Computed values

At the r2SCAN+rVV10 level, CrBi3As in P-1 shows a largest atomic moment of 3.11 μB, a magnetisation of 0.10 T, a size of the spin polarisation at Fermi level of 40 % and a lead of parallel spins over the best other order of -37 meV per magnetic atom.
According to r2SCAN+U+rVV10, orthorhombic Ca1 Cu1 O2 in Cmcm, #63 has a largest atomic moment of 0.59 μB, a magnetisation of 0.00 T and a lead of parallel spins over the best other order of -154 meV per magnetic atom. In the lab, Ca1 Cu1 O2 (P4/mmm) shows an ordered moment of 0.51 μB (for Cu).
At the r²SCAN level, triclinic Cu1 Ni2 O4 in P-1, #2 shows a largest atomic moment of 0.81 μB, a magnetisation of 0.17 T and a size of the spin polarisation at Fermi level of 100 %.
At the r2SCAN+U level, α-VO(SO4) shows a largest atomic moment of 0.73 μB, a magnetisation of 0.15 T and a lead of parallel spins over the best other order of 0.6 meV per magnetic atom.
At the r2SCAN+U+rVV10 level, Ni2O2·H2O in P-1 shows a largest atomic moment of 1.65 μB, a magnetisation of 0.00 T and a lead of parallel spins over the best other order of -100 meV per magnetic atom.
At the r²SCAN level, ScMnGe in P-62m shows a largest atomic moment of 3.55 μB, a magnetisation of 0.00 T, a size of the spin polarisation at Fermi level of 0.00 % and a lead of parallel spins over the best other order of -54 meV per magnetic atom.
At the r2SCAN+rVV10 level, monoclinic Bi2 Hf1 Mn1 S6 in C2/m, #12 shows a largest atomic moment of 4.33 μB, a magnetisation of 0.00 T and a lead of parallel spins over the best other order of -12 meV per magnetic atom.
At the r²SCAN level, tetragonal Mn1 Pt1 in P4/mmm, #123 shows a largest atomic moment of 4.05 μB, a magnetisation of 0.00 T, a size of the spin polarisation at Fermi level of 0.00 % and a lead of parallel spins over the best other order of -182 meV per magnetic atom. In the lab, it shows an ordered moment of 4.3 μB (for Mn, atomically ordered).
According to r²SCAN, tetragonal Be1 Ir1 Mn2 Pd2 in P4/mmm, #123 has a largest atomic moment of 3.91 μB, a magnetisation of 0.04 T, a size of the spin polarisation at Fermi level of 6 % and a lead of parallel spins over the best other order of -220 meV per magnetic atom.
According to r2SCAN+U+rVV10, Na3MoO4 in Pmn21 has a largest atomic moment of 0.45 μB, a magnetisation of 0.00 T and a lead of parallel spins over the best other order of -5 meV per magnetic atom.
At the r2SCAN+U level, MgCoB2O5 in P-1 shows a largest atomic moment of 2.58 μB, a magnetisation of 0.00 T and a lead of parallel spins over the best other order of -1.1 meV per magnetic atom.
According to r²SCAN, triclinic Ag2 Cr1 F8 in P-1, #2 has a largest atomic moment of 1.41 μB, a magnetisation of 0.00 T and a lead of parallel spins over the best other order of -63 meV per magnetic atom.
According to r²SCAN, cubic Ca3 Ge1 N1 in Pm-3m, #221 (remark: the magnetic order is undecided) has a largest atomic moment of 0.30 μB, a magnetisation of 0.06 T, a size of the spin polarisation at Fermi level of 44 % and a lead of parallel spins over the best other order of 2 meV per magnetic atom.
At the r²SCAN level, orthorhombic Al1 Fe1 Hf1 in Cmcm, #63 shows a largest atomic moment of 2.40 μB, a magnetisation of 0.00 T, a size of the spin polarisation at Fermi level of 0.00 % and a lead of parallel spins over the best other order of -12 meV per magnetic atom.
At the r²SCAN level, orthorhombic Ge1 Rh1 V1 in Pnma, #62 shows a largest atomic moment of 1.93 μB, a magnetisation of 0.00 T, a size of the spin polarisation at Fermi level of 0.00 % and a lead of parallel spins over the best other order of -103 meV per magnetic atom.
At the r²SCAN level, LiMnCl3 in R-3 shows a largest atomic moment of 4.44 μB, a magnetisation of 0.00 T and a lead of parallel spins over the best other order of -1 meV per magnetic atom.
According to r²SCAN, tetragonal Co5 Ga8 in P4/mmm, #123 (remark: the magnetic order is undecided) has a largest atomic moment of 0.85 μB, a magnetisation of 0.05 T, a size of the spin polarisation at Fermi level of 14 % and a lead of parallel spins over the best other order of -2 meV per magnetic atom.
According to r²SCAN, tetragonal Fe1 Mg1 O2 in I41/amd, #141 has a largest atomic moment of 3.37 μB and a magnetisation of 0.00 T.
At the r2SCAN+rVV10 level, Ni2MoSe5 in P3m1 shows a largest atomic moment of 0.64 μB, a magnetisation of 0.01 T and a size of the spin polarisation at Fermi level of 5 %.
According to r2SCAN+U, monoclinic La1 Mo1 O4 in C2/c, #15 has a largest atomic moment of 0.48 μB, a magnetisation of 0.00 T and a lead of parallel spins over the best other order of -2 meV per magnetic atom.
At the r2SCAN+U+rVV10 level, knebelite (MnFeSiO4) shows a largest atomic moment of 4.24 μB, a magnetisation of 0.00 T and a lead of parallel spins over the best other order of -24 meV per magnetic atom.
At the r2SCAN+U level, monoclinic O3 Ti2 in Cc, #9 shows a largest atomic moment of 0.63 μB, a magnetisation of 0.00 T and a lead of parallel spins over the best other order of -11 meV per magnetic atom.
At the r²SCAN level, cubic Cr1 Ge1 in P213, #198 shows a largest atomic moment of 2.66 μB, a magnetisation of 0.00 T, a size of the spin polarisation at Fermi level of 0.00 % and a lead of parallel spins over the best other order of -82 meV per magnetic atom.
At the r2SCAN+U level, monoclinic O8 Tl1 V4 in Cm, #8 shows a largest atomic moment of 1.40 μB, a magnetisation of 0.39 T and a lead of parallel spins over the best other order of 4 meV per magnetic atom.